TiNbPt₂Si₂ [Pmc2₁], m/n superlattice, m = 1, n = 1 / r²SCAN / ΔHf: -0.97 eV/atom